DFT results

r2SCAN predicts that the (100) monoclinic ZnAlP2N5 surface [Cm] (remark: may be polar) has a surface energy of 2.13 J/m². r2SCAN predicts that the (021) orthorhombic MgPtZn surface [Cmcm] has a surface energy of 1.09 J/m².